Computed values

Si substituting for Ta in amorphous O71.43Ta28.57 (mean over sites, Fermi level at the valence band's top, against Si and bcc Ta) was studied in r2SCAN (remark: the same calculation in HSE06 failed its lab check; a learned potential made the glass), where its defect formation enthalpy in charge state 0 equals 3.32 eV, its defect formation enthalpy in charge state -1 equals 3.84 eV, its defect formation enthalpy in charge state -2 equals 7.65 eV and its defect formation enthalpy in charge state -3 equals 11.65 eV.
Within HSE06, interstitial F in amorphous WO3 (mean over sites, Fermi level at the valence band's top, against F2 molecules) (remark: this method failed its lab check; a learned potential made the glass) is found to have a defect formation enthalpy in charge state 0 of -0.61 eV and a defect formation enthalpy in charge state -1 of 0.38 eV.
Within r2SCAN, Y substituting for Si in amorphous N0.5714Si0.4286 (site average, EF = 0 at the VBM, chemical potentials from hcp Y and elemental Si) (remark: the same calculation in HSE06 failed its lab check in oxides; a learned potential made the glass) is found to have a defect formation enthalpy in charge state 0 of 1.80 eV and a defect formation enthalpy in charge state -1 of 2.14 eV.
An O monovacancy in amorphous Nb28.57O71.43 (site-averaged, electron reservoir at the VBM and atomic reservoir of O2 molecules) was studied in r2SCAN (remark: the same calculation in HSE06 failed its lab check; a learned potential made the glass), where its defect formation enthalpy in charge state +2 equals -1.88 eV, its defect formation enthalpy in charge state +1 equals 1.13 eV and its defect formation enthalpy in charge state 0 equals 4.04 eV.
Within r2SCAN, F on O's site in amorphous Si2N2O (mean over sites, Fermi level at the valence band's top, against F2 molecules and O2 molecules) (remark: the same calculation in HSE06 failed its lab check in oxides; a learned potential made the glass) is found to have a defect formation enthalpy in charge state +1 of -0.19 eV, a defect formation enthalpy in charge state 0 of 2.05 eV and a defect formation enthalpy in charge state -1 of 4.13 eV.
Within r2SCAN, Ta on Y's site in amorphous Y2O3 (mean over sites, Fermi level at the valence band's top, against bcc Ta and hcp Y) (remark: the same calculation in HSE06 failed its lab check; a learned potential made the glass) is found to have a defect formation enthalpy in charge state +2 of -2.51 eV, a defect formation enthalpy in charge state +1 of 0.96 eV, a defect formation enthalpy in charge state 0 of 4.36 eV and a defect formation enthalpy in charge state -1 of 8.24 eV.
Interstitial Mg in amorphous InGaZnO4 (mean over sites, Fermi level at the valence band's top, against hcp Mg) was studied in r2SCAN (remark: the same calculation in HSE06 failed its lab check; a learned potential made the glass; only 1 of 6 sites gave a value), where its defect formation enthalpy in charge state 0 equals -2.12 eV.
Si substituting for Ti in amorphous O66.67Ti33.33 (averaged over sites, EF = E_VBM, μ_Si from elemental Si and μ_Ti from ω-phase Ti) was studied in r2SCAN (remark: the same calculation in HSE06 failed its lab check; a learned potential made the glass), where its defect formation enthalpy in charge state +1 equals 1.25 eV, its defect formation enthalpy in charge state 0 equals 1.54 eV, its defect formation enthalpy in charge state -1 equals 4.44 eV and its defect formation enthalpy in charge state -2 equals 7.48 eV.
Within r2SCAN, C substituting for Al in amorphous Al40O60 (site average, EF − EV = 0, elemental references: C (graphite), Al (fcc)) (remark: the same calculation in HSE06 failed its lab check; a learned potential made the glass) is found to have a defect formation enthalpy in charge state +1 of 5.05 eV, a defect formation enthalpy in charge state 0 of 8.08 eV and a defect formation enthalpy in charge state -1 of 10.41 eV.
Interstitial O in amorphous N18.18O45.45Si36.36 (site-averaged, electron reservoir at the VBM and atomic reservoir of O2 molecules) was studied in r2SCAN (remark: the same calculation in HSE06 failed its lab check in oxides; a learned potential made the glass), where its defect formation enthalpy in charge state +1 equals -0.37 eV, its defect formation enthalpy in charge state 0 equals -0.39 eV, its defect formation enthalpy in charge state -1 equals 1.59 eV and its defect formation enthalpy in charge state -2 equals 3.34 eV.
Within r2SCAN, interstitial Co in amorphous O66.67Si33.33 (EF = E_VBM, μ_Co = E(fcc Co) per atom, average over sites) (remark: the same calculation in HSE06 failed its lab check; a learned potential made the glass) is found to have a defect formation enthalpy in charge state +2 of -1.70 eV, a defect formation enthalpy in charge state +1 of -0.38 eV and a defect formation enthalpy in charge state 0 of 3.99 eV.
Within r2SCAN, Ir on La's site in amorphous La2O3 (mean over sites, Fermi level at the valence band's top, against fcc Ir and double hcp La) (remark: the same calculation in HSE06 failed its lab check; a learned potential made the glass) is found to have a defect formation enthalpy in charge state +2 of 5.11 eV, a defect formation enthalpy in charge state +1 of 6.38 eV, a defect formation enthalpy in charge state 0 of 7.79 eV, a defect formation enthalpy in charge state -1 of 9.58 eV and a defect formation enthalpy in charge state -2 of 12.10 eV.
Within r2SCAN, Ga substituting for Al in amorphous Al25O62.5Si12.5 (mean over sites, Fermi level at the valence band's top, against α-Ga and fcc Al) (remark: the same calculation in HSE06 failed its lab check; a learned potential made the glass) is found to have a defect formation enthalpy in charge state +1 of 3.15 eV, a defect formation enthalpy in charge state 0 of 2.99 eV, a defect formation enthalpy in charge state -1 of 7.17 eV and a defect formation enthalpy in charge state -2 of 10.59 eV.